formula  space group  theory  remark  result  experiment
Ra2InZrO6 (radium indium zirconium oxide)  Fm-3m  r2SCAN  -  energy above hull 54 meV/atom; cohesive energy 5.55 eV/atom; states at Fermi level 0.64 per eV per atom; unenhanced Sommerfeld coefficient 15.2 mJ/(mol K²); density 8.04 g/cm³; formation energy with spin-orbit coupling -2.737 eV/atom  -
CoPd2ZrO6 (cobalt palladium zirconium oxide)  C2/m  PET-OMat, harmonic, on a structure that the potential relaxed and DFT didn't  -  ratio of the lowest phonon gap's upper edge to its lower (1 if there is no gap) by a learned potential 1.03; zero-point energy by a learned potential 63.0 meV per atom; vibrational entropy at 298 K by a learned potential 196 J/(mol K)  -
Au3In2:Pt,Al (5 Pt_Au per 12 Au sites, 2 Al_In per 8 In sites)  -  r2SCAN  it fails the test of stability  volume change on forming from the elements 0.49 %; heat of formation -0.4190 eV/atom; energy above competing phases 0.0766 eV/atom  -
intermetallic Ti6PdAg  Pm-3  PBEsol  -  lowest optical phonon at the zone centre (negative if imaginary) 130.6 cm⁻¹; mean linear thermal expansion coefficient at 300 K 9.759 10⁻⁶/K; mean Grüneisen parameter at 300 K 1.638; heat capacity at constant pressure at 300 K 196.56 J/(mol K); entropy at 298.15 K 253.44 J/(mol K)  -
Pd3Ga7 with Cu on 1 of 6 Pd sites  -  r2SCAN  -  volume change on forming from the elements -6.04 %; heat of formation -0.362 eV/atom; energy above competing phases 0.0016 eV/atom  -
intermetallic SrGa3Al  I4mm  r2SCAN  -  energy above hull 29 meV/atom; cohesive energy 3.21 eV/atom; states at Fermi level 0.20 per eV per atom; unenhanced Sommerfeld coefficient 2.35 mJ/(mol K²); density 5.05 g/cm³  -
CeGeO4 (cerium(IV) germanate)  I4_1/amd  r²SCAN, harmonic, at constant volume  -  harmonic heat capacity at 298 K by r2SCAN 115.2 J/(mol K)  -
PtGeTe  P213  r2SCAN  -  isochoric heat capacity (50 K) 22.2 J/(mol K); isochoric heat capacity (100 K) 50.1 J/(mol K); isochoric heat capacity (200 K) 66.9 J/(mol K); isochoric heat capacity (298 K) 71.1 J/(mol K); isochoric heat capacity (600 K) 73.8 J/(mol K); isochoric heat capacity (1000 K) 74.4 J/(mol K)  -
intermetallic Y5CuAg4  P4/mmm  r2SCAN  -  energy above hull 7 meV/atom; cohesive energy 3.90 eV/atom; states at Fermi level 0.56 per eV per atom; unenhanced Sommerfeld coefficient 13.1 mJ/(mol K²); density 6.72 g/cm³  -
ordered GaSb0.75As0.25  I-42m  r²SCAN+rVV10  -  vibrational entropy (50 K) 10.2 J/(mol K); vibrational entropy (100 K) 27.2 J/(mol K); vibrational entropy (200 K) 54.6 J/(mol K); vibrational entropy (298 K) 72.8 J/(mol K); vibrational entropy (600 K) 106.6 J/(mol K); vibrational entropy (1000 K) 132.0 J/(mol K)  -
AgCoIrF6 (silver cobalt iridium fluoride)  P-31c  r²SCAN+U  -  vibrational entropy (50 K) 33.3 J/(mol K); vibrational entropy (100 K) 84.6 J/(mol K); vibrational entropy (200 K) 177.3 J/(mol K); vibrational entropy (298 K) 248.4 J/(mol K); vibrational entropy (600 K) 391.5 J/(mol K); vibrational entropy (1000 K) 503.1 J/(mol K)  -
K3BP2  C2/c  r²SCAN+rVV10  -  isochoric heat capacity (50 K) 57.0 J/(mol K); isochoric heat capacity (100 K) 96.6 J/(mol K); isochoric heat capacity (200 K) 122.4 J/(mol K); isochoric heat capacity (298 K) 132.0 J/(mol K); isochoric heat capacity (600 K) 142.8 J/(mol K); isochoric heat capacity (1000 K) 147.0 J/(mol K)  -
La2RuRh4B4 (lanthanum ruthenium rhodium boride)  Fmmm  r²SCAN, harmonic, at constant volume  -  harmonic heat capacity at 298 K by r2SCAN 229 J/(mol K)  -
intermetallic Ni2ZnGa  P4/mmm  r2SCAN  -  energy above hull 15 meV/atom; cohesive energy 3.72 eV/atom; states at Fermi level 0.50 per eV per atom; unenhanced Sommerfeld coefficient 4.72 mJ/(mol K²); density 8.92 g/cm³  -
Ti6SiC2F6  P-31m  PBEsol+DMFT  -  electronic heat capacity coefficient γ 13.50 mJ/(mol K²)  -
amorphous Fe0.5Co0.38B0.12  -  r2SCAN  a learned potential made the glass  vibrational entropy at 300 K 3.26 k_B per atom; zero-point energy 43.5 meV/atom  -
HfZrTiN2 (hafnium zirconium titanium nitride)  R3m  PBEsol+DMFT  -  electronic heat capacity coefficient γ 4.600 mJ/(mol K²)  -
Sc4ZrZn5  P4/mmm  r2SCAN  -  energy above hull 5 meV/atom; cohesive energy 3.30 eV/atom; states at Fermi level 0.68 per eV per atom; unenhanced Sommerfeld coefficient 15.9 mJ/(mol K²); density 5.38 g/cm³  -
B1 titanium monocarbide (TiC)  -  r²SCAN, quasi-harmonic to first order, at constant pressure, with the electrons' part, if any  -  heat capacity at constant pressure at 300 K by r2SCAN 34.6 J/(mol K)  heat capacity = 33.66 J/(mol K) (NaCl type, ceramic, 293 K)
hexagonal tungsten disilicide (WSi2)  -  r2SCAN  -  isochoric heat capacity (50 K) 7.5 J/(mol K); isochoric heat capacity (100 K) 27.3 J/(mol K); isochoric heat capacity (200 K) 53.4 J/(mol K); isochoric heat capacity (298 K) 63.6 J/(mol K); isochoric heat capacity (600 K) 71.7 J/(mol K); isochoric heat capacity (1000 K) 73.8 J/(mol K)  WSi2 (I4/mmm): heat capacity = 64.27 J/(mol K) (298.15 K)
chalcopyrite ZnGeSb2  I-42d  r²SCAN+rVV10  -  isochoric heat capacity (50 K) 37.2 J/(mol K); isochoric heat capacity (100 K) 68.8 J/(mol K); isochoric heat capacity (200 K) 89.6 J/(mol K); isochoric heat capacity (298 K) 95.2 J/(mol K); isochoric heat capacity (600 K) 98.4 J/(mol K); isochoric heat capacity (1000 K) 99.2 J/(mol K)  -
PrSF  P4/nmm  r2SCAN  -  vibrational entropy (50 K) 5.7 J/(mol K); vibrational entropy (100 K) 23.1 J/(mol K); vibrational entropy (200 K) 58.5 J/(mol K); vibrational entropy (298 K) 84.3 J/(mol K); vibrational entropy (600 K) 134.1 J/(mol K); vibrational entropy (1000 K) 171.9 J/(mol K)  -
V2N (divanadium nitride)  I4_1/amd  PBEsol+DMFT  -  electronic heat capacity coefficient γ 9.462 mJ/(mol K²)  -
ordered Hf0.5Ti0.5Fe2  P-3m1  PBEsol+DMFT  -  electronic heat capacity coefficient γ 31.26 mJ/(mol K²)  -
Ba3Ti2NbO9 (barium titanium niobium oxide)  P-3m1  r²SCAN+U  -  energy above hull 0.0 meV/atom; states at Fermi level 0.17 per eV per atom; unenhanced Sommerfeld coefficient 5.9 mJ/(mol K²); density 6.27 g/cm³  -
Co7Si (cobalt silicide)  Fm-3m  r2SCAN  -  energy above hull 53 meV/atom; cohesive energy 4.79 eV/atom; states at Fermi level 0.54 per eV per atom; unenhanced Sommerfeld coefficient 10.24 mJ/(mol K²); density 8.46 g/cm³  -
amorphous Zr0.47Ti0.31Hf0.11Mg0.11Ox  -  r²SCAN+rVV10  a learned potential made the glass  vibrational entropy at 300 K 2.18 k_B per atom; zero-point energy 70.8 meV/atom  -
intermetallic Ni6IrCu  P4/mmm  r2SCAN  -  energy above hull 27 meV/atom; cohesive energy 4.84 eV/atom; states at Fermi level 0.82 per eV per atom; unenhanced Sommerfeld coefficient 15.52 mJ/(mol K²); density 11.28 g/cm³; formation energy with spin-orbit coupling 0.019 eV/atom  -
intermetallic Ba8RhPd2Pt  Cmmm  r2SCAN  -  energy above hull 8 meV/atom; cohesive energy 3.43 eV/atom; states at Fermi level 0.44 per eV per atom; unenhanced Sommerfeld coefficient 12.4 mJ/(mol K²); density 5.11 g/cm³; formation energy with spin-orbit coupling -0.443 eV/atom  -
Ta3Al3C  Fd-3m  r2SCAN  -  vibrational entropy (50 K) 11.9 J/(mol K); vibrational entropy (100 K) 48.3 J/(mol K); vibrational entropy (200 K) 117.6 J/(mol K); vibrational entropy (298 K) 172.2 J/(mol K); vibrational entropy (600 K) 282.1 J/(mol K); vibrational entropy (1000 K) 368.9 J/(mol K)  -
Sr2ScZrAs4 (strontium scandium zirconium arsenide)  P2/m  r²SCAN+rVV10  -  energy above hull 60 meV/atom; cohesive energy 4.65 eV/atom; states at Fermi level 0.32 per eV per atom; unenhanced Sommerfeld coefficient 6.08 mJ/(mol K²); density 5.09 g/cm³  -
CuSn:Ga (4 Ga_Sn per 10 Sn sites)  -  r2SCAN  it fails the test of stability  volume change on forming from the elements -3.85 %; heat of formation -0.0240 eV/atom; energy above competing phases 0.058 eV/atom  -